Simulation summary

r2SCAN meta-GGA gives Hg2Mg2SeTe3 [Cm] a volume of the unit cell (16 atoms) of 528.8 Å³.
revPBE predicts that O6Si2Sn [C222] has a volume of the unit cell (18 atoms) of 299.5 Å³.
DFT-LDA gives LaNiSi2 [Cmcm] a volume of the unit cell (16 atoms) of 273.9 Å³.
DFT (PBEsol) gives defect chalcopyrite Al2HgS4 a volume of the unit cell (Z = 2) of 309.8 Å³.
DFT-LDA predicts that B11 AgZr [P4/nmm] has a volume of the unit cell of 75.59 Å³ and a number of formula units Z of 2.
r²SCAN+rVV10 gives 4H-tin disulfide a volume of the unit cell of 138.4 Å³ and a number of formula units Z of 2.
DFT-LDA predicts that Al2GaInP4 [P3m1] has a volume of the unit cell of 168.1 Å³ and a number of formula units Z of 1.
PET-OMat-S (machine-learned potential) gives ordered In0.75Al0.25As [Cmmm] a volume of the unit cell (16 atoms) of 361.7 Å³.
MACE-MPA-0 (machine-learned potential) gives NbO4Zr [C2/m] a volume of the unit cell (Z = 4) of 347.8 Å³.
r2SCAN meta-GGA gives Mg2PdGa3 [P63/mmc] a volume of the unit cell of 201.5 Å³ and a number of formula units Z of 2.
r²SCAN+SOC gives AgGaSc2 [P4/mmm] a volume of the unit cell (4 atoms) of 77.28 Å³ and a volume per atom of 19.32 Å³.
DFT (PBE) predicts that ordered Hf0.25Ti0.75O2 [Cmmm] has a volume of the unit cell of 268.3 Å³ and a number of atoms in the cell of 24.
r2SCAN meta-GGA predicts that Ge3Zr [Cmcm] has a volume of the unit cell (Z = 4) of 293.8 Å³.
r2SCAN meta-GGA gives HfNSTi [P6_3mc] a volume of the unit cell of 106.7 Å³ and a number of formula units Z of 2.
DFT (PBEsol) gives MgPb2S4Zn [Pmm2] a volume of the unit cell of 170.2 Å³, a number of atoms in the cell of 8 and a volume per atom of 21.28 Å³.
r2SCAN meta-GGA predicts that HfSeTe [P3m1] has a volume of the unit cell (3 atoms) of 88.44 Å³.
DFT-LDA gives VMo [Pm-3m] a volume of the unit cell of 27.43 Å³, a number of atoms in the cell of 2 and a volume per atom of 13.71 Å³.
r²SCAN+rVV10 gives I4LiO12Rh [P-1] a volume of the unit cell of 250.6 Å³, a number of atoms in the cell of 18 and a volume per atom of 13.92 Å³.
r²SCAN+rVV10 predicts that Hf3Fe2Si3 [Cmcm] has a volume of the unit cell of 489.0 Å³ and a number of atoms in the cell of 32.
optB88-vdW predicts that Bi2CdSr2 [Cmc2_1] has a volume of the unit cell (20 atoms) of 732.4 Å³.
DFT (PBEsol) predicts that Ca2GeMg2Si [Pmn2_1] has a volume of the unit cell of 270.1 Å³ and a number of formula units Z of 2.
r2SCAN meta-GGA gives AlGaPt2Zn4 [P-6m2] a volume of the unit cell of 124.3 Å³, a number of formula units Z of 1 and a volume per atom of 15.54 Å³.
rev-vdW-DF2 predicts that AgCs2I5Sr2 [P4/mmm] has a volume of the unit cell of 462.5 Å³ and a number of atoms in the cell of 10.
SCAN gives Ge2Se5 [C2/m] a volume of the unit cell of 361.7 Å³, a number of atoms in the cell of 14 and a volume per atom of 25.83 Å³.
r2SCAN meta-GGA predicts that platinum ditelluride [P-3m1] has a volume of the unit cell (3 atoms) of 78.22 Å³.
CHGNet 0.3.0 (machine-learned potential) gives rutile tin dioxide [P4_2/mnm] a volume of the unit cell (6 atoms) of 75.57 Å³.
DFT (PBEsol) predicts that AlCr2NbSe6 [R3] has a volume of the unit cell (hexagonal axes) of 587.9 Å³ and a number of atoms in the cell of 30.
r2SCAN meta-GGA gives AuCsO2 [Pmmm] a volume of the unit cell of 79.08 Å³, a number of formula units Z of 1 and a volume per atom of 19.77 Å³.
HSE06 hybrid DFT gives Hg3Pb3S2Se4 [P-3m1] a volume of the unit cell (12 atoms) of 304.2 Å³.
r²SCAN+U predicts that Bi2Mn2O7 [Fd-3m] has a volume of the unit cell of 1045 Å³ and a number of formula units Z of 8.
LAK predicts that NiAs-type titanium monosulfide has a volume of the unit cell (Z = 2) of 61.07 Å³ and a volume per atom of 15.27 Å³.
r2SCAN meta-GGA gives β2-F6Na2U a volume of the unit cell of 113.4 Å³ and a number of atoms in the cell of 9.